compound  space group  functional  (ρλ)_max (worst transport axis) [×10⁻¹⁶ Ω m²]
LaGa<sub>3</sub>Ge  Cmcm  r2SCAN  19.7
Y<sub>3</sub>Mg<sub>3</sub>Pd<sub>2</sub>Cu  P-62m  r2SCAN  25.0
BiSn<sub>3</sub>Se<sub>6</sub>  P2<sub>1</sub>/m  r2SCAN+rVV10  581
Ba<sub>3</sub>PtGe<sub>3</sub>  C2/m  r2SCAN  137